Within r2SCAN+rVV10, rubidium indium selenide (RbInSe2) (I-42d) is found to have a density ρ of 4.51 g/cm3, an energy above the convex hull of competing phases of 48 meV atom⁻¹ and a cohesive energy of 3.29 eV/atom.
Li7NBr4 (Imm2) was studied in r²SCAN, where its density ρ equals 2.81 g/cm3, its energy above the convex hull of competing phases equals 24 meV atom⁻¹ and its cohesive energy equals 3.07 eV/atom.
Within r²SCAN, Fe3CoSi4 (R3) is found to have a density ρ of 6.51 g/cm3, an energy above the convex hull of competing phases of -2 meV atom⁻¹, a cohesive energy of 5.01 eV/atom and a N(EF) of 0.40 per eV per atom.
MnLa2SiN4 (I-4) was studied in r²SCAN, where its density ρ equals 6.17 g/cm3 and its cohesive energy equals 5.53 eV/atom.
ZrSiS4 (I-42m) was studied in optB86b-vdW, where its density ρ equals 2.88 g/cm3 and its energy above the convex hull of competing phases equals 246 meV atom⁻¹.
trivanadium heptaoxide (V3O7) (Cc) was studied in r2SCAN+U, where its density ρ equals 4.36 g/cm3. Measurements on V3O7 (C2/c) find a density of 3.58 g/cm³.
Within r²SCAN, SnLiBO3 (P-1) is found to have a density ρ of 3.69 g/cm3, an energy above the convex hull of competing phases of 15 meV atom⁻¹ and a cohesive energy of 5.42 eV/atom.
Cd3Hg2S4Cl2 (Cm) was studied in r2SCAN+rVV10, where its density ρ equals 5.30 g/cm3, its energy above the convex hull of competing phases equals 71 meV atom⁻¹ and its cohesive energy equals 2.55 eV/atom.